CaZn11Ge (C2/m) was studied in r²SCAN (remark: metallic, and in good metals electrons carry most of the heat), where its bulk modulus divided by modulus of rigidity equals 1.80, its longitudinal sound velocity v$_L$ equals 4.42 km/s, its v$_t$ equals 2.50 km/s, its Debye velocity equals 2.78 km/s, its θ$_D$ equals 329 K and its amorphous limit of the lattice thermal conductivity equals 0.83 W/m·K.
SiTa (Pnma) was studied in r²SCAN, where its atomic volume equals 15.1 Å³ per atom.
Within r²SCAN+rVV10, 237Np Mössbauer spectroscopy of Ca$_2$K$_3$NpSe$_6$ (C2/m) is found to have a neptunium isomer shift referenced to NpAl$_2$ of -13 mm/s.
Within r²SCAN, CoNb$_2$ (I4/mcm) is found to have an interband ε$_2$ at 3 eV of 23 and an interband ε$_2$ at 5 eV of 13.
Ag$_5$FSe$_2$ (Cm) was studied in r²SCAN, where its R at λ = 450 nm equals 31 %, its R at λ = 550 nm equals 33 %, its R at λ = 633 nm equals 34 % and its R at λ = 650 nm equals 34 %.
Ag$_4$F$_7$Mg (C2/m) was studied in HSE06, where its calculated single-spin-channel band gap equals 2.98 eV.
BiCa$_2$Na$_3$O$_6$ (Fddd) (absolute temperature 300 K) was studied in r²SCAN, where its median phonon MFP for thermal transport equals 44 nm, its median v$_g$ (heat carriers) equals 3.2 km/s and its median relaxation time of heat-carrying phonons equals 13 ps.
Within PBEsol, AlAuSe$_4$Si (I-4) is found to have a lowest zone-center optical phonon frequency (negative if imaginary) of 37.05 1/cm, a mean clamped-ion dielectric constant of 9.071 and a polarization-averaged long-wavelength refractive index of 3.012.
Within rVV10, a Bi dopant on a W site (site 1 of 4) in Se$_3$TeW$_2$ (Pmm2) (1-in-8 replacement) is found to have a total spin moment per cell of 0.991 Bohr magnetons and a largest local magnetic moment (spin contribution) of 0.200 Bohr magnetons.
K3HgO (P21/m) was studied in r²SCAN+rVV10, where its atomic volume equals 28.1 Å³ per atom.
the (110) Mg$_3$ScY$_2$ surface (P4/mmm) (7.8 Å thick film) was studied in r²SCAN, where its ⟨d$_{NN}$⟩ equals 3.159 Å, its extent of the slab's atomic coordinates along the surface normal equals 5.267 Å and its shortest interatomic distance d$_{min}$ equals 3.005 Å.
Ir$_3$Ru$_2$ (P2$_1$/m) was studied in r²SCAN, where its E$_f$ equals -0.02 eV per atom.